DFT results

We ran r2SCAN+SOC on mobile electrons in Cd$_2$SrSb$_2$ [P$\bar{3}$m1, No. 164] (remark: The undoped crystal's own electrons and holes change the coefficient by 10 μV/K or more up to 10¹⁹ per cm³ at 600 K and up to 10¹⁹ at 900 K, and the second set's often at heavier doping and lower temperature too. Those values hang on the gap, and on giving electrons and holes the same relaxation time. r2SCAN usually makes a gap too narrow. HSE06 gives these bands a gap of 0.40 eV) and found that its Seebeck coefficient (1e+18 cm⁻³ doping, 900 K) is -106 uV/K, its Seebeck coefficient (1e+19 cm⁻³ doping, 900 K) is -171 uV/K and its Seebeck coefficient (1e+20 cm⁻³ doping, 900 K) is -125 uV/K.

We ran HSE06+SOC on mobile electrons in petedunnite (ZnCaSi$_2$O$_6$) [C2/c, No. 15] and found that its Seebeck coefficient (1e+18 cm⁻³ doping, 900 K) is -523 uV/K, its Seebeck coefficient (1e+19 cm⁻³ doping, 900 K) is -327 uV/K and its Seebeck coefficient (1e+20 cm⁻³ doping, 900 K) is -146 uV/K.

We ran HSE06+SOC on mobile electrons in HfCu$_4$Te$_4$ [I$\bar{4}$2m, No. 121] and found that its Seebeck coefficient (1e+18 cm⁻³ doping, 900 K) is -711 uV/K, its Seebeck coefficient (1e+19 cm⁻³ doping, 900 K) is -513 uV/K, its Seebeck coefficient (1e+20 cm⁻³ doping, 900 K) is -317 uV/K and its Seebeck coefficient (1e+21 cm⁻³ doping, 900 K) is -136 uV/K.

When mobile electrons in Ag$_2$GeS$_3$ [Imm2, No. 44] is calculated with r2SCAN+SOC (remark: The undoped crystal's own electrons and holes change the coefficient by 10 μV/K or more up to 10¹⁸ per cm³ at 300 K, up to 10¹⁹ at 600 K and up to 10¹⁹ at 900 K, and the second set's often at heavier doping and lower temperature too. Those values hang on the gap, and on giving electrons and holes the same relaxation time. r2SCAN usually makes a gap too narrow. HSE06 gives these bands a gap of 0.80 eV), the Seebeck coefficient (1e+18 cm⁻³ doping, 900 K) is -115 uV/K, the Seebeck coefficient (1e+19 cm⁻³ doping, 900 K) is -140 uV/K and the Seebeck coefficient (1e+20 cm⁻³ doping, 900 K) is -170 uV/K.

We ran HSE06+SOC on mobile electrons in SnIrNb [F$\bar{4}$3m, No. 216] and found that its Seebeck coefficient (1e+18 cm⁻³ doping, 900 K) is -589 uV/K, its Seebeck coefficient (1e+19 cm⁻³ doping, 900 K) is -397 uV/K, its Seebeck coefficient (1e+20 cm⁻³ doping, 900 K) is -211 uV/K and its Seebeck coefficient (1e+21 cm⁻³ doping, 900 K) is -91 uV/K.

We ran r2SCAN+SOC on holes in Hf2TiS6 [C2/m] (remark: The undoped crystal's own electrons and holes change the coefficient by 10 μV/K or more up to 10¹⁸ per cm³ at 600 K and up to 10¹⁹ at 900 K, and the second set's often at heavier doping and lower temperature too. Those values hang on the gap, and on giving electrons and holes the same relaxation time. r2SCAN usually makes a gap too narrow. HSE06 gives these bands a gap of 1.28 eV) and found that its Seebeck coefficient (1e+18 cm⁻³ doping, 900 K) is 156 uV/K, its Seebeck coefficient (1e+19 cm⁻³ doping, 900 K) is 374 uV/K, its Seebeck coefficient (1e+20 cm⁻³ doping, 900 K) is 312 uV/K and its Seebeck coefficient (1e+21 cm⁻³ doping, 900 K) is 134 uV/K.

When holes in SrCaAs2 [P-62m] is calculated with HSE06+SOC, the Seebeck coefficient (1e+18 cm⁻³ doping, 900 K) is -191 uV/K, the Seebeck coefficient (1e+19 cm⁻³ doping, 900 K) is 207 uV/K, the Seebeck coefficient (1e+20 cm⁻³ doping, 900 K) is 201 uV/K and the Seebeck coefficient (1e+21 cm⁻³ doping, 900 K) is 77 uV/K.

When mobile electrons in spinel Al$_2$CdS$_4$ is calculated with r2SCAN+SOC, the Seebeck coefficient (1e+18 cm⁻³ doping, 900 K) is -647 uV/K, the Seebeck coefficient (1e+19 cm⁻³ doping, 900 K) is -450 uV/K, the Seebeck coefficient (1e+20 cm⁻³ doping, 900 K) is -258 uV/K and the Seebeck coefficient (1e+21 cm⁻³ doping, 900 K) is -101 uV/K.

When valence-band holes in α-BeI$_2$ [Ibam, No. 72] is calculated with HSE06+SOC, the Seebeck coefficient (1e+18 cm⁻³ doping, 900 K) is 702 uV/K, the Seebeck coefficient (1e+19 cm⁻³ doping, 900 K) is 504 uV/K, the Seebeck coefficient (1e+20 cm⁻³ doping, 900 K) is 312 uV/K and the Seebeck coefficient (1e+21 cm⁻³ doping, 900 K) is 146 uV/K.

We ran r2SCAN+SOC on valence-band holes in CaBaAs$_2$ [P$\bar{6}$2m, No. 189] (remark: The undoped crystal's own electrons and holes change the coefficient by 10 μV/K or more up to 10¹⁹ per cm³ at 300 K, up to 10²⁰ at 600 K and up to 10²⁰ at 900 K, and the second set's often at heavier doping and lower temperature too. Those values, of which some even have their sign reversed, hang on the gap, and on giving electrons and holes the same relaxation time. r2SCAN usually makes a gap too narrow. HSE06 gives these bands a gap of 0.46 eV) and found that its Seebeck coefficient (1e+18 cm⁻³ doping, 900 K) is -169 uV/K, its Seebeck coefficient (1e+19 cm⁻³ doping, 900 K) is -156 uV/K, its Seebeck coefficient (1e+20 cm⁻³ doping, 900 K) is 13 uV/K and its Seebeck coefficient (1e+21 cm⁻³ doping, 900 K) is 102 uV/K.

When valence-band holes in InBiO$_3$ [R3c, No. 161] is calculated with HSE06+SOC, the Seebeck coefficient (1e+18 cm⁻³ doping, 900 K) is 854 uV/K, the Seebeck coefficient (1e+19 cm⁻³ doping, 900 K) is 656 uV/K, the Seebeck coefficient (1e+20 cm⁻³ doping, 900 K) is 457 uV/K and the Seebeck coefficient (1e+21 cm⁻³ doping, 900 K) is 258 uV/K.

When valence-band holes in 2H delafossite InCuO$_2$ is calculated with HSE06+SOC, the Seebeck coefficient (1e+18 cm⁻³ doping, 900 K) is 866 uV/K, the Seebeck coefficient (1e+19 cm⁻³ doping, 900 K) is 668 uV/K, the Seebeck coefficient (1e+20 cm⁻³ doping, 900 K) is 470 uV/K and the Seebeck coefficient (1e+21 cm⁻³ doping, 900 K) is 272 uV/K.

When mobile electrons in Ag$_2$GeSiTe$_4$ [Fmm2, No. 42] is calculated with HSE06+SOC, the Seebeck coefficient (1e+18 cm⁻³ doping, 900 K) is -128 uV/K, the Seebeck coefficient (1e+19 cm⁻³ doping, 900 K) is -267 uV/K and the Seebeck coefficient (1e+20 cm⁻³ doping, 900 K) is -164 uV/K.

When holes in RbAuTe [Pmma] is calculated with r2SCAN+SOC (remark: The undoped crystal's own electrons and holes change the coefficient by 10 μV/K or more up to 10¹⁸ per cm³ at 900 K, and the second set's often at heavier doping and lower temperature too. Those values hang on the gap, and on giving electrons and holes the same relaxation time. r2SCAN usually makes a gap too narrow. HSE06 gives these bands a gap of 1.40 eV), the Seebeck coefficient (1e+18 cm⁻³ doping, 900 K) is 638 uV/K, the Seebeck coefficient (1e+19 cm⁻³ doping, 900 K) is 466 uV/K, the Seebeck coefficient (1e+20 cm⁻³ doping, 900 K) is 269 uV/K and the Seebeck coefficient (1e+21 cm⁻³ doping, 900 K) is 83 uV/K.

We ran r2SCAN+SOC on valence-band holes in WSrBa$_2$O$_6$ [C2/m, No. 12] and found that its Seebeck coefficient (1e+18 cm⁻³ doping, 900 K) is 850 uV/K, its Seebeck coefficient (1e+19 cm⁻³ doping, 900 K) is 652 uV/K, its Seebeck coefficient (1e+20 cm⁻³ doping, 900 K) is 454 uV/K and its Seebeck coefficient (1e+21 cm⁻³ doping, 900 K) is 260 uV/K.

When valence-band holes in CdK$_4$As$_2$ [R$\bar{3}$m, No. 166] is calculated with r2SCAN+SOC (remark: The undoped crystal's own electrons and holes change the coefficient by 10 μV/K or more up to 10¹⁹ per cm³ at 900 K, and the second set's often at heavier doping and lower temperature too. Those values, of which some even have their sign reversed, hang on the gap, and on giving electrons and holes the same relaxation time. r2SCAN usually makes a gap too narrow. HSE06 gives these bands a gap of 1.28 eV), the Seebeck coefficient (1e+18 cm⁻³ doping, 900 K) is -210 uV/K, the Seebeck coefficient (1e+19 cm⁻³ doping, 900 K) is 566 uV/K, the Seebeck coefficient (1e+20 cm⁻³ doping, 900 K) is 405 uV/K and the Seebeck coefficient (1e+21 cm⁻³ doping, 900 K) is 204 uV/K.

When valence-band holes in HfMgN$_2$ [Pnma, No. 62] is calculated with r2SCAN+SOC, the Seebeck coefficient (1e+18 cm⁻³ doping, 900 K) is 588 uV/K, the Seebeck coefficient (1e+19 cm⁻³ doping, 900 K) is 390 uV/K, the Seebeck coefficient (1e+20 cm⁻³ doping, 900 K) is 204 uV/K and the Seebeck coefficient (1e+21 cm⁻³ doping, 900 K) is 82 uV/K.

We ran r2SCAN+SOC on electrons in K2Ba3Cu2Sb2S10 [C2/m] and found that its Seebeck coefficient (1e+18 cm⁻³ doping, 900 K) is -712 uV/K, its Seebeck coefficient (1e+19 cm⁻³ doping, 900 K) is -517 uV/K, its Seebeck coefficient (1e+20 cm⁻³ doping, 900 K) is -320 uV/K and its Seebeck coefficient (1e+21 cm⁻³ doping, 900 K) is -130 uV/K.

When mobile electrons in russellite WBi$_2$O$_6$ is calculated with HSE06+SOC, the Seebeck coefficient (1e+18 cm⁻³ doping, 900 K) is -666 uV/K, the Seebeck coefficient (1e+19 cm⁻³ doping, 900 K) is -467 uV/K, the Seebeck coefficient (1e+20 cm⁻³ doping, 900 K) is -272 uV/K and the Seebeck coefficient (1e+21 cm⁻³ doping, 900 K) is -93 uV/K.

When mobile electrons in Ge$_7$Si$_9$ [Pm, No. 6] is calculated with r2SCAN+SOC (remark: The undoped crystal's own electrons and holes change the coefficient by 10 μV/K or more up to 10¹⁸ per cm³ at 600 K and up to 10¹⁹ at 900 K, and the second set's often at heavier doping and lower temperature too. Those values hang on the gap, and on giving electrons and holes the same relaxation time. r2SCAN usually makes a gap too narrow. HSE06 gives these bands a gap of 0.95 eV), the Seebeck coefficient (1e+18 cm⁻³ doping, 900 K) is -140 uV/K, the Seebeck coefficient (1e+19 cm⁻³ doping, 900 K) is -412 uV/K, the Seebeck coefficient (1e+20 cm⁻³ doping, 900 K) is -255 uV/K and the Seebeck coefficient (1e+21 cm⁻³ doping, 900 K) is -106 uV/K.

We ran HSE06+SOC on mobile electrons in Sn$_2$Hg$_3$Cs$_2$S$_8$ [P$\bar{1}$, No. 2] and found that its Seebeck coefficient (1e+18 cm⁻³ doping, 900 K) is -505 uV/K, its Seebeck coefficient (1e+19 cm⁻³ doping, 900 K) is -310 uV/K and its Seebeck coefficient (1e+20 cm⁻³ doping, 900 K) is -137 uV/K.

We ran r2SCAN+SOC on valence-band holes in In$_2$Cu$_2$Te$_3$S [C2, No. 5] (remark: The undoped crystal's own electrons and holes change the coefficient by 10 μV/K or more up to 10¹⁸ per cm³ at 600 K and up to 10¹⁹ at 900 K, and the second set's often at heavier doping and lower temperature too. Those values, of which some even have their sign reversed, hang on the gap, and on giving electrons and holes the same relaxation time. r2SCAN usually makes a gap too narrow. HSE06 gives these bands a gap of 0.85 eV) and found that its Seebeck coefficient (1e+18 cm⁻³ doping, 900 K) is -118 uV/K, its Seebeck coefficient (1e+19 cm⁻³ doping, 900 K) is 238 uV/K, its Seebeck coefficient (1e+20 cm⁻³ doping, 900 K) is 267 uV/K and its Seebeck coefficient (1e+21 cm⁻³ doping, 900 K) is 123 uV/K.

We ran HSE06+SOC on electrons in Rb2SiF6 [Fm-3m] and found that its Seebeck coefficient (1e+18 cm⁻³ doping, 900 K) is -556 uV/K, its Seebeck coefficient (1e+19 cm⁻³ doping, 900 K) is -358 uV/K and its Seebeck coefficient (1e+20 cm⁻³ doping, 900 K) is -173 uV/K.

When mobile electrons in AlN [Fm$\bar{3}$m, No. 225] is calculated with r2SCAN+SOC, the Seebeck coefficient (1e+18 cm⁻³ doping, 900 K) is -632 uV/K, the Seebeck coefficient (1e+19 cm⁻³ doping, 900 K) is -434 uV/K, the Seebeck coefficient (1e+20 cm⁻³ doping, 900 K) is -244 uV/K and the Seebeck coefficient (1e+21 cm⁻³ doping, 900 K) is -102 uV/K.